Compound & Functional & Remark & Result \\
\hline
copper zinc silicon sulfide (010) with a hexagonal molybdenum ditelluride (0001) overlayer & r2SCAN+rVV10 & - & work of separation 0.37 J/m²; shortest distance across 2.78 Å; interface dipole -0.54 eV \\
CaZn$_{2}$P$_{2}$ (10$\bar{1}$1) with an antimony selenide (100) overlayer & r2SCAN+rVV10 & - & work of separation 0.37 J/m²; shortest distance across 2.52 Å; interface dipole 0.04 eV \\
tungsten disulfide (0001) with a barium nickelate (10$\bar{1}$0) overlayer & r2SCAN+rVV10 & - & work of separation 0.36 J/m²; shortest distance across 3.38 Å; interface dipole -0.48 eV \\
tellurium trioxide (01$\bar{1}$2) with a disilicon dinitride oxide (110) overlayer & r2SCAN+rVV10 & - & work of separation 2.68 J/m²; shortest distance across 1.44 Å; interface dipole -2.75 eV \\
Fm-3m NbN(100) on I4/mmm Y2BiO2(103) & r2SCAN+rVV10 & - & work of separation 1.52 J/m²; shortest distance across 2.12 Å; contact potential -0.84 eV \\
indium nitride (11$\bar{2}$0) with a titanium diantimonide (110) overlayer & r2SCAN+rVV10 & this method failed a lab check: work of separation & work of separation 1.82 J/m² \\
Im-3m Cr(111) on R-3c Al2O3(0001) & r2SCAN+rVV10 & this method failed a lab check: work of separation & work of separation 1.89 J/m² \\
copper (111)/rutile-structured titanium dioxide (101) interface & r2SCAN+rVV10 & this method failed a lab check: a work of adhesion's change between two substrates & work of separation 1.05 J/m²; work of adhesion (at most twice the metal's surface energy) 1.05 J/m²; contact angle 116 degrees \\